Computed values

Formula & Symmetry & System & Method & Remark & Result \\
\hline
La3AsTe3 & I4132 & - & HSE & - & theoretical minimum direct band gap 0.98 eV; theoretical energy gap including spin-orbit interaction 0.73 eV \\
H9 K2 Mn1 & P-62m & - & HSE & - & theoretical minimum direct band gap 5.45 eV; theoretical energy gap including spin-orbit interaction 5.35 eV \\
(GaxDy1−x)2O3 (x = 0.979) & C2/m & statistically disordered mixed crystal & HSE & 4f levels left out & theoretical minimum direct band gap 4.19 eV \\
LiTlAgCl3 & P21/m & - & HSE & - & theoretical minimum direct band gap 4.19 eV; theoretical energy gap including spin-orbit interaction 3.97 eV; theoretical smallest direct gap including spin–orbit coupling (SOC) 4.11 eV \\